{"formula": "CeCu2BiO2Se2", "sg": "#99", "xc": "r2SCAN meta-GGA", "remark": "another spin order may be lower", "magnetic moment [μB per formula unit]": 0.95}
{"formula": "Li2ZnSn", "sg": "#216", "xc": "r2SCAN meta-GGA", "magnetic moment [μB per formula unit]": 0.00}
{"formula": "FeAlW2O6F6", "sg": "#146", "xc": "r²SCAN+U+rVV10", "magnetic moment [μB per formula unit]": 0.00}
{"formula": "orthorhombic Lu2Mo3O12", "xc": "r2SCAN meta-GGA", "magnetic moment [μB per formula unit]": 0.00}